Calculated properties

formula	symmetry	system	experiment	theory	remark	result
HgTe5Zn4	#119	-	-	r²SCAN	-	lowest q = 0 optical phonon frequency ν_opt (minus sign if imaginary) 23.94 1/cm
LuNb0.65Ta0.35O4	C2/c	random alloy	-	HSE06	-	calculated fundamental gap including spin–orbit effects 5.23 eV; calculated lowest direct bandgap 5.38 eV; calculated band-gap bowing 0.71 eV
Fr3Lu(PO4)2	P-3m1	O vacancy, site 2d at 1/3 2/3 0.87	-	r2SCAN with HSE06 band edges	further charges may be stable	unpaired electron number in the q = +2 state 0.00; unpaired electron number in the q = +1 state 1; unpaired electron number in the q = 0 state 0.00
CdCl2-type nickelous iodide	-	-	formation enthalpy -22.4 kcal/mol (298 K)	PBE+D3	-	ΔE_f -0.13 eV/atom
K3NaO8Ru2	#15	-	-	r²SCAN	-	modulus of rigidity (G) 17.4 GPa; tensile modulus 43.7 GPa; Poisson's ratio (μ) 0.26; mass density 3.38 g/cm^3; bulk modulus under hydrostatic loading 29.1 GPa; universal anisotropy 0.56
BrFeO3Sr2	#129	-	-	r2SCAN+U+rVV10	-	NN Fe–O separation 1.89 angstrom; NN Sr–O separation 2.43 angstrom; NN Sr–Br separation 3.11 angstrom
PrTl	#221	-	-	r²SCAN	-	incompressibility 56 GPa
triclinic CaO5Si2	-	-	-	r²SCAN	-	B/G ratio 1.63; longitudinal wave velocity 8.34 km s⁻¹; sound velocity v_T (shear mode) 4.85 km s⁻¹; average acoustic velocity 5.38 km s⁻¹; Debye temperature θ_D 736 K; minimum phonon thermal conductivity 2.1 W/mK
AmFO	#166	-	-	r2SCAN shifted to the HSE06 gap	-	energy at which direct absorption first reaches 1 per micrometre 3.52 eV; calculated absorption onset energy minus bandgap 0.00 eV; energy at which direct absorption first reaches 10 per micrometre 3.77 eV; direct contribution to the absorption coefficient at 589 nm 0.00 per μm; ideal solar cell efficiency for a 0.5 μm thick absorber with direct absorption only 1.2 %
Se3TeZn4	#215	neutral Va_Te, Te-rich limit	-	r2SCAN+rVV10	-	formation energy before relaxation 4.33 eV; variation of the total magnetic moment 0.0 μB
BiCl6Y	#146	gap: HSE06, wavelength: 193, period: 100, width: 30, height: 150	-	Meep, on PBEsol with the gap of HSE06	-	ER of the wire-grid polarizer (WGP) at 193 nm 56.4 dB; TM transmittance of the wire-grid polarizer at 193 nm 28 %
BaBr2F2Sr	#99	-	-	r²SCAN	-	energy above the convex hull 14 meV per atom; cohesive energy 4.78 eV/atom; mass density 4.93 g/cm^3
LaAuSi2	R-3m	-	-	vdW-DF3-opt1	-	calculated energy gap 0.00 eV
wurtzite zinc monoxide	-	+1.5% shear, axes [11-20] and [1-100]	unstrained ZnO (wurtzite, P63mc): hole mass 0.59 m_e (single value)	TASK	-	directionally averaged hole effective mass (harmonic mean) 0.804 m₀
Ca3In	#194	-	-	r²SCAN	-	D(E_F) 0.31 per eV per atom
In2Rh3O8	C2/m	-	-	r²SCAN	-	In 5s projected DOS at the Fermi level (states/eV per In atom) 0.020; In 5p projected DOS at the Fermi level (states/eV per In atom) 0.026; Rh 4d projected DOS at the Fermi level (states/eV per Rh atom) 0.91; O 2p projected DOS at the Fermi level (states/eV per O atom) 0.20